First-principles data

crystal; system; theory; remark; solution energy referenced to the solute's elemental chemical potential [eV]
B1 ScS; Mn at infinite dilution; r²SCAN; "it replaces Sc; with a chemical potential of -0.95 eV for the replaced atom"; 1.23